Computed values

## orthorhombic Br4Mn3O4Sb2 (space group Cmce)
r²SCAN+U+rVV10 results
volume per atom: 23 Å³ per atom

## monoclinic Sr8IrAg2 intermetallic (space group C2/m)
r²SCAN+rVV10 results
saturation magnetization: 0.016 T
spin polarization at EF: -3 %

## rhombohedral rubidium potassium copper antimonide (RbK2Cu3Sb2) (space group R-3m)
r²SCAN results
r2SCAN-calculated gap in the absence of spin-orbit effects: 1.36 eV

## orthorhombic titanium tin carbide (Ti3SnC) (space group Cmcm), neutral tin-on-carbon antisite, 30 atoms/cell
OFR2 results
remark: doubtful: the average over energy may be far from the value at the Fermi level itself, and can even change the other way
density of states within about 0.4 eV of the Fermi energy: 0.684 states/eV per atom

## Ba3Sn8Bi (space group P3m1)
r²SCAN results
per-atom electron population of the occupied Bi(6s) states: 1.9
normalized first moment of the occupied Bi 6s projected density of states about EF: -10.83 eV
per-atom electron population of the occupied Bi(6p) states: 3.4
normalized first moment of the occupied Bi 6p projected density of states about EF: -2.26 eV

## PtS2 (space group P63mc), at 600 K
r²SCAN+rVV10 results
50% quantile of the κL-weighted phonon frequency distribution for a 100 nm grain size: 91 cm-1
90% quantile of the κL-weighted phonon frequency distribution for a 100 nm grain size: 143 cm-1

## orthorhombic C2NTi3 (space group Immm)
r²SCAN results
root-mean-square Fermi velocity: 0.67 ×10⁶ m/s
electron–phonon coupling-weighted log-average phonon energy ħω_log: 46 meV
Allen–Dynes root-mean-square phonon frequency ω2: 54 meV
Eliashberg function moment 2∫ω α²F(ω) dω: 1100 meV²
median phonon energy weighted by α²F(ω)/ω: 44 meV
phonon cutoff energy: 91 meV

## triclinic B6Ba3O16Si2 (space group P-1), n-type carriers
HSE06 with spin–orbit coupling results
thermoelectric power at 300 K and a carrier density of 1e+18 cm⁻³: -424 μV/K
thermoelectric power at 300 K and a carrier density of 1e+19 cm⁻³: -232 μV/K
thermoelectric power at 300 K and a carrier density of 1e+20 cm⁻³: -79 μV/K
thermoelectric power at 300 K and a carrier density of 1e+21 cm⁻³: -15 μV/K